{"compound": "CsRbCdFeH6", "space_group": "No. 156", "method": "HSE06+BSE", "optical gap (lowest bright exciton) [eV]": 2.900}